Calculated properties

Compound	Space group	Functional	Remark	Result
orthorhombic BaCaMo4O8	Amm2, #38	PET-OMat-S (machine-learned potential)	doubtful: it relaxed to a cell whose proportions differ from the given one's by over 8%	volume of the conventional unit cell 378.1 Å³; number of atoms in the cell 28; volume per atom 13.50 Å³
rhombohedral InLiSe2	R3m, #160	MACE-MPA-0+D3(BJ) (machine-learned potential)	-	volume of the conventional unit cell (hexagonal axes, 12 atoms) 307.3 Å³
tetragonal NbO6PbSr2	P4/mmm, #123	WC	-	volume of the conventional unit cell 148.6 Å³; number of formula units Z 1; volume per atom 14.86 Å³
Cu2AlInS4	C2	HSE06	-	volume of the conventional unit cell (16 atoms) 321.3 Å³; volume per atom 20.08 Å³
tetragonal AsCa4ClTe2	I4/mmm, #139	PET-OMAD-S (machine-learned potential)	-	volume of the conventional unit cell 459.3 Å³; number of formula units Z 2
tetragonal AlLi2O4Y	I-42m, #121	r2SCAN	-	volume of the conventional unit cell (Z = 2) 163.4 Å³
trigonal As4BGaIn2	P3m1, #156	HSE06	-	volume of the conventional unit cell (8 atoms) 186.1 Å³
cubic InLiLuPt	F-43m, #216	r2SCAN	-	volume of the conventional unit cell 294.9 Å³; number of formula units Z 4
cubic BeCl6Ra2	Fm-3m, #225	r2SCAN+rVV10	-	volume of the conventional unit cell (36 atoms) 878.0 Å³
C15H11BrN2O	P-1	r2SCAN+rVV10	-	volume of the conventional unit cell 628.8 Å³; number of formula units Z 2
orthorhombic CTe2	Cmce, #64	optB88-vdW	-	volume of the conventional unit cell (12 atoms) 415.3 Å³
tetragonal N4UW	P4/mmm, #123	r2SCAN	-	volume of the conventional unit cell (6 atoms) 65.47 Å³
monoclinic AsCa2Mg2Sb3Sr2	Cm, #8	HISS	-	volume of the conventional unit cell 615.3 Å³; number of formula units Z 2
LiRhIn2	Fm-3m	PET-OMAD-S (machine-learned potential)	-	volume of the conventional unit cell 265.1 Å³; number of formula units Z 4
Ba3RaTe4	Pm-3m	HSE06	-	volume of the conventional unit cell (Z = 1) 357.5 Å³; volume per atom 44.68 Å³
elpasolite Br6Cs2LaNa	Fm-3m, #225	r2SCAN+rVV10	-	volume of the conventional unit cell 1507 Å³; number of atoms in the cell 40; volume per atom 37.68 Å³
EuGe2-type CaSi2	-	PBEsol	-	volume of the conventional unit cell 62.79 Å³; number of formula units Z 1
BaRh2AsP	I4mm	PBEsol	-	volume of the conventional unit cell (10 atoms) 198.9 Å³
orthorhombic Al3Sc2Zn	Pmm2, #25	MACE-MPA-0 (machine-learned potential)	-	volume of the conventional unit cell (6 atoms) 108.7 Å³
monoclinic Ba2HfS8SnSr2	Pm, #6	MACE-MPA-0+D3(BJ) (machine-learned potential)	-	volume of the conventional unit cell (Z = 1) 392.0 Å³
monoclinic AlCu2O4Sc	C2/m, #12	PBE+U	-	volume of the conventional unit cell (Z = 2) 188.1 Å³
rhombohedral Cr2Se3	R-3, #148	LDA	-	volume of the conventional unit cell (hexagonal axes) 523.8 Å³; number of atoms in the cell 30; volume per atom 17.46 Å³
monoclinic FeMnS4Tl3	C2, #5	r2SCAN	-	volume of the conventional unit cell 462.6 Å³; number of formula units Z 2
orthorhombic Au3CaLa2	Cmmm, #65	r2SCAN	-	volume of the conventional unit cell (12 atoms) 310.8 Å³